Simulation summary

Mo3GaC2 (P63/mmc) / SOGGA11 / formation energy: -0.21 eV per atom
Mg4Mn9O13 (R3m) / r2SCAN+U / volume: 10.5 Å³ per atom
InPd6V (P4/mmm), (101)-oriented surface, terminated by Pd over PdIn / r2SCAN / work function: 4.35 eV
In5Pt2Zr4 (P2/m) / r2SCAN / nearest neighbours (Pt–Pt): 2.74 Å / nearest neighbours (Zr–Pt): 2.75 Å / nearest neighbours (Pt–In): 2.84 Å / nearest neighbours (In–In): 2.95 Å